Computed values

crystal  space group  theory  result
tetragonal Ca2AsCl  P4/mmm  PET-MAD-S 1.6 (machine-learned potential)  cell volume (Z = 1) 103.1 Å³
Al2S3  C2/m  TM  cell volume 350.4 Å³; number of atoms in the cell 20
TiMoN2  P-6m2  PBEsol  cell volume 44.62 Å³; number of formula units Z 1
cubic RhAl3  Pm-3m  WC  cell volume 56.88 Å³; number of atoms in the cell 4
Li4HfTiN4  P2/m  r2SCAN  cell volume 93.30 Å³; number of formula units Z 1; volume per atom 9.330 Å³
orthorhombic TaSiGe  Fmm2  PBEsol  cell volume (12 atoms) 181.6 Å³; volume per atom 15.13 Å³
cubic RbAlO2  Fd-3m  PBEsol  cell volume 521.5 Å³; number of formula units Z 8
HfZrCN  P3m1  SevenNet-l3i5 (machine-learned potential)  cell volume 50.40 Å³; number of atoms in the cell 4